Simulation summary

| formula | symmetry | functional | result |
|---|---|---|---|
| CaPtPb | Pnma | r2SCAN meta-GGA | Fermi-level density of states 0.48 per eV per atom |
| C10H12Cl2CuN4O2 | P-1 | r²SCAN+rVV10 | shear modulus 7.3 GPa; Young's modulus (Y) 18.8 GPa; Poisson ratio 0.30; crystal density 1.93 g cm⁻³; incompressibility K 14.9 GPa; universal anisotropy index (5G_V/G_R + K_V/K_R − 6) 2.8 |